Calculated properties

| Formula | Space group | Theory | Remark | Magnetic moment [μB per formula unit] |
|---|---|---|---|---|
| EuPtTiTe$_5$ | No. 6 | r²SCAN | the magnetic order is undecided | 7.0 |
| BaY$_2$FeO$_6$ | No. 148 | GGA-PBEsol | another spin order may be lower | 2.0 |